Computed values

According to DFT-r2SCAN, LaIr3B2 (0001) (space group P6/mmm) (terminated by a half layer of Ir over LaB2) has a surface formation energy of 1.77 J/m².
At the DFT-r2SCAN level, CeMgGa (10-10) (space group P-62m) (terminated by Ce over Ga) shows a surface formation energy of 1.15 J/m².
According to DFT-r2SCAN, C14 ZrAl2 (21-30) (space group P6_3/mmc) has a surface formation energy of 1.81 J/m².
According to DFT-r2SCAN, Fe3CoAlSi3 (10-14) (space group R3) has a surface formation energy of 2.26 J/m².
At the DFT-PBEsol level, LaCoC2 (0 1 0) (space group Cc) (10.8 Å film) shows a surface formation energy of 1.41 J/m².
At the DFT-r2SCAN level, CuSi2 (3 1 1) (space group Fm-3m) shows a surface formation energy of 0.77 J/m².
At the r²SCAN+rVV10 level, ErAgTe2 (1 0 0) (space group P-42_1m) shows a surface formation energy of 0.63 J/m².
According to DFT-r2SCAN, Ni4SiB (0 0 1) (space group Pnma) (no spin) has a surface formation energy of 2.33 J/m².
According to DFT-HSE06, LiVSi2O6 clinopyroxene (0 0 1) (space group C2/c) (7.4 Å film) (remark: doubtful: it includes the strain energy of another functional's geometry) has a surface formation energy of 1.52 J/m².
At the DFT-r2SCAN level, GeSi15C16 (2 1 1) (space group P-42m) (remark: may be polar) shows a surface formation energy of 3.76 J/m².
According to PBEsol+U+D3(BJ), Cs2NpBr6 (1 1 1) (space group Fm-3m) (19.0 Å film) (remark: doubtful: it includes the strain energy of another functional's geometry) has a surface formation energy of 0.10 J/m².
According to DFT (LDA), SrNiSi (0 0 1) (space group P2_13) (9.4 Å film) (remark: doubtful: it includes the strain energy of another functional's geometry) has a surface formation energy of 1.48 J/m².
At the DFT-r2SCAN level, CsInF3 (1 1 1) (space group Fm-3m) shows a surface formation energy of 0.10 J/m².
At the DFT-r2SCAN level, the (110) surface of LiCu2Si (space group Fm-3m) (ending in LiCu2Si over LiCu2Si) shows a surface formation energy of 1.13 J/m².
According to DFT-r2SCAN, TlSc4S3 (20-23) (space group P6_3/mmc) has a surface formation energy of 1.08 J/m².
According to DFT-r2SCAN, VFeSb (1 0 0) (space group F-43m) has a surface formation energy of 1.53 J/m².
At the DFT-r2SCAN level, Ir2PtNiAl4 (1 1 0) (space group P4mm) (8.3 Å film) shows a surface formation energy of 1.81 J/m².
At the r²SCAN+rVV10 level, MgPtTe (3 3 1) (space group F-43m) shows a surface formation energy of 0.89 J/m².
At the DFT-r2SCAN level, the (310) surface of Nb5Si3 (space group I4/mcm) shows a surface formation energy of 2.57 J/m².
At the DFT-r2SCAN level, Zr4CoPt (1 0 1) (space group P4/mcc) (4.1 Å film) shows a surface formation energy of 1.78 J/m².
According to DFT-r2SCAN, W2Mo3 (1 0 3) (space group I4/mmm) has a surface formation energy of 3.54 J/m².
According to DFT-r2SCAN, AgZnPO4 (11-21) (space group P6_3) (remark: perhaps lowered by a distortion) has a surface formation energy of 0.77 J/m².
According to r²SCAN+rVV10, In2TiS5 (1 3 1) (space group C2/m) has a surface formation energy of 0.44 J/m².
According to DFT-r2SCAN, Ta3AlC2 MAX phase (10-10) (terminated by a half layer of TaAl over TaC) has a surface formation energy of 2.81 J/m².